| Formula | Space group | Case | Theory | Remark | Result |
|---|---|---|---|---|---|
| quaternary Heusler TiFeCoAl | - | temperature: 600 K | r2SCAN | - | lattice thermal conductivity (k_L) 34 W/m·K; lattice contribution to thermal conductivity in the isotopically pure limit 37 W/m·K; lattice thermal conductivity at a grain size of 100 nm 24 W/m·K; phonon thermal diffusivity 10 mm²/s; C_V 3.33 MJ/(m³ K); heat-capacity-weighted anharmonic phonon linewidth as a percentage of frequency 0.37 |
| Ba2MoO5 | Pna21 | - | HSE06 | - | calculated bandgap 4.17 eV |
| PtAuBi6 | C2/m | neutral Pt vacancy, 32-atom cell | r2SCAN+SOC | - | near-Fermi-level density of states (DOS, window half-width ≈ 0.4 eV) 0.462 states/eV per atom |
| C18H10F3NO6S4 | P-1 | at a pressure of 1 GPa | PBE0 | - | calculated E_g^dir 2.433 eV |
| Pd7Pt2Bi2 | Imm2 | - | r2SCAN | - | small-sphere absorption in water over the 400–700 nm range 16 μm²/μm³; small-sphere absorption in water over the 700–1350 nm range 3.6 μm²/μm³ |
| In3Ga2Sn3 | P-1 | - | r2SCAN | - | interband part of Im ε(ω) at a photon energy of 0.5 eV 137; interband part of Im ε(ω) at a photon energy of 0.75 eV 112; interband part of Im ε(ω) at a photon energy of 1 eV 88; interband part of Im ε(ω) at a photon energy of 1.25 eV 65; interband part of Im ε(ω) at a photon energy of 1.5 eV 49; interband part of Im ε(ω) at a photon energy of 2 eV 28 |
| Er(OH)2Cl | P2_1/m | p-type conduction | r2SCAN + spin-orbit coupling | - | thermoelectric power (TEP) at 300 K with doping of 1e+18 per cubic centimetre 576 uV/K; thermoelectric power (TEP) at 300 K with doping of 1e+19 per cubic centimetre 379 uV/K; thermoelectric power (TEP) at 300 K with doping of 1e+20 per cubic centimetre 195 uV/K; thermoelectric power (TEP) at 300 K with doping of 1e+21 per cubic centimetre 68 uV/K |
| MgScPdNi | F-43m | neutral Mg monovacancy, 32-atom supercell, referenced to the pure elements | PBEsol | - | defect formation enthalpy ΔH_f 2.39 eV |
| K2PdAs2 | Cmcm | - | r2SCAN+rVV10 | - | volume 27.4 Å³/atom |
| 6H-perovskite Ba3ZnSb2O9 | - | - | r2SCAN | - | crystal density 6.64 g/cm3; signed distance to the hull of all other phases (positive above) -31 meV/atom; E_coh per atom 4.84 eV/atom |
| Zn2GaO2N | Cmc2_1 | temperature: 300 K | r2SCAN | - | κ_L along a in a single 100 nm grain 12 W/m·K; lattice thermal conductivity along the b axis within a single 100 nm grain 14 W/m·K; single-grain lattice thermal conductivity κ_l (c axis, 100 nm grain) 16 W/m·K |
| YAuZnGa2 | I-4m2 | - | r2SCAN | - | PDOS(E_F) of yttrium 4d orbitals per eV per atom of Y 0.66; PDOS(E_F) of gold 5d orbitals per eV per atom of Au 0.088; PDOS(E_F) of zinc 3d orbitals per eV per atom of Zn 0.013; PDOS(E_F) of gallium 4s orbitals per eV per atom of Ga 0.039; PDOS(E_F) of gallium 4p orbitals per eV per atom of Ga 0.30 |
| Ta3S5 | P1 | - | r2SCAN + spin-orbit coupling | The undoped crystal's own electrons and holes change the coefficient by 10 μV/K or more up to 10²⁰ per cm³ at 300 K, up to 10²⁰ at 600 K and up to 10²⁰ at 900 K, and the second set's often at heavier doping and lower temperature too. Those values hang on the overlap, and on giving electrons and holes the same relaxation time. r2SCAN can close a real gap. HSE06 gives these bands no gap | electrical conductivity divided by relaxation time (undoped, third-best conducting axis, 300 K) 3.8 ×10¹⁸ per Ω m s; electrical conductivity divided by relaxation time (undoped, third-best conducting axis, 600 K) 5.7 ×10¹⁸ per Ω m s; electrical conductivity divided by relaxation time (undoped, third-best conducting axis, 900 K) 7.4 ×10¹⁸ per Ω m s |
| Sc2HfPt3Ge3 | Amm2 | - | r2SCAN | - | average net Bader charge per Sc atom 1.61 e; average net Bader charge per Hf atom 1.69 e; average net Bader charge per Pt atom -1.21 e; average net Bader charge per Ge atom -0.43 e |
| TlCu2Br8 | P-1 | - | r2SCAN+rVV10 | - | net spin moment 0.00 μ_B/atom |
| AgGaSnTe4 | I-4 | conduction electrons | r2SCAN + spin-orbit coupling | The undoped crystal's own electrons and holes change the coefficient by 10 μV/K or more up to 10¹⁹ per cm³ at 900 K, and the second set's often at heavier doping and lower temperature too. Those values hang on the gap, and on giving electrons and holes the same relaxation time. r2SCAN usually makes a gap too narrow. HSE06 gives these bands a gap of 0.96 eV | thermoelectric power (TEP) at 900 K with doping of 1e+18 per cubic centimetre -198 uV/K; thermoelectric power (TEP) at 900 K with doping of 1e+19 per cubic centimetre -372 uV/K; thermoelectric power (TEP) at 900 K with doping of 1e+20 per cubic centimetre -216 uV/K; thermoelectric power (TEP) at 900 K with doping of 1e+21 per cubic centimetre -101 uV/K |